DFT results

| crystal | symmetry | system | theory | E_vac − EF [eV] |
|---|---|---|---|---|
| (110)-oriented m-B3Ni4 surface | - | outermost layer B, subsurface B and 2 Ni | r²SCAN | 5.37 |
| (131)-oriented C6Nb5Zr surface | C2/m, No. 12 | - | r²SCAN | 3.48 |
| Ir2NiGe4 | C2/m | (001) surface, 11.1 Å film | HISS | 4.83 |
| (11-2)-oriented NiTe4Ti2 surface | C2/m, No. 12 | - | r²SCAN | 4.73 |
| (001)-oriented IrO5Y surface | C2/c, No. 15 | outermost layer O, subsurface O and Ir | r²SCAN | 6.66 |
| (010)-oriented ordered Hf1.5Zr1.5In surface | Pmmm, No. 47 | outermost layer Hf2Zr2, subsurface HfZrIn2 | r²SCAN | 3.98 |
| (112)-oriented AlAu3Cu4 surface | P4/mmm, No. 123 | - | r²SCAN | 4.95 |
| Ni2Al3Si | P-4m2 | (112) surface, no spin | r²SCAN | 4.62 |
| (112)-oriented AlCu6Zn6 surface | I4/mmm, No. 139 | - | r²SCAN | 4.64 |
| WMo3 | Fm-3m | (100) surface, ending in half a plane of Mo over WMo | r²SCAN | 3.59 |
| InTaS2 | P-6m2 | (0001) surface | r²SCAN | 3.64 |
| (103)-oriented Ca4In2N surface | I4_1/amd, No. 141 | outermost layer Ca2In, subsurface Ca2InN | r²SCAN | 2.95 |
| (001)-oriented CuMo3S4 surface | P-1, No. 2 | outermost layer Cu, subsurface S | r²SCAN | 5.09 |
| (100)-oriented AuRuSc2 surface | P4/mmm, No. 123 | outermost layer 2 Sc, subsurface RuAu | r²SCAN | 3.37 |
| W3Al8 | - | (100) film, about 13 Å thick ({320} on the underlying tetragonal axes) | r²SCAN | 4.17 |
| (101)-oriented GeIrY surface | Pnma, No. 62 | - | r²SCAN+rVV10 | 3.06 |
| (100)-oriented CeGa6Ni surface | P4/mmm, No. 123 | outermost layer 4 Ga, subsurface CeNiGa2 | r²SCAN | 4.70 |
| (11-20)-oriented IrNi2Sb6 surface | P-31m, No. 162 | 9.9 Å thin film | r²SCAN | 4.72 |
| (100)-oriented AsCuMg surface | P4/nmm, No. 129 | outermost layer AsCuMg, subsurface AsCuMg | r²SCAN | 3.77 |
| (011)-oriented Au2Ca surface | Imma, No. 74 | outermost layer CaAu, subsurface Au | r²SCAN | 3.29 |
| Ba12Ga3O4 | Im-3 | (110) surface, ending in half a plane of Ba over 2 Ba and Ba2Ga2O2 | r²SCAN+rVV10 | 2.34 |
| FeIr4 | I4/m | (231) surface | r²SCAN | 4.96 |
| (0001)-oriented IrRh3Sr2 surface | R-3m, No. 166 | outermost layer Sr, subsurface 3 Rh | r²SCAN | 1.73 |
| (0001)-oriented Al13Ba7 surface | P-3m1, No. 164 | outermost layer half a layer of Ba, subsurface Al | r²SCAN | 2.21 |